Simulation summary

Task: estimate the DFT-r2SCAN result for Y2Au3Sn2 (space group R-3m).
Answer: Fermi-level density of states g(E_F) in the presence of SOC 0.35 per eV per atom

Task: estimate the r2SCAN+U result for Sr3FeSn2O9 (space group P-3m1).
Answer: Fermi-level density of states g(E_F) in the presence of SOC 0.07 per eV per atom

Q: What does DFT-r2SCAN give for Hf4SiN2 (space group Cmcm)?
A: The Fermi-level density of states g(E_F) in the presence of SOC is 0.37 per eV per atom and the cohesive energy with SOC is 6.83 eV per atom.

Task: estimate the DFT-r2SCAN result for YTiPt6 (space group P4/mmm).
Answer: Fermi-level density of states g(E_F) in the presence of SOC 0.46 per eV per atom and cohesive energy with SOC 5.92 eV per atom

Task: estimate the DFT-r2SCAN result for Fe3Ni3Pt2 (space group Pmmm).
Answer: Fermi-level density of states g(E_F) in the presence of SOC 0.47 per eV per atom and cohesive energy with SOC 4.97 eV per atom

Q: What does DFT-r2SCAN give for CaLaIr2Ga (space group Imm2)?
A: The Fermi-level density of states g(E_F) in the presence of SOC is 0.55 per eV per atom.

Task: estimate the DFT-r2SCAN result for MnAu3Al (space group Cmcm).
Answer: Fermi-level density of states g(E_F) in the presence of SOC 0.25 per eV per atom

Q: What does r2SCAN+rVV10 give for CeAg2SnBr8 (space group P2/m)?
A: The Fermi-level density of states g(E_F) in the presence of SOC is 0.66 per eV per atom.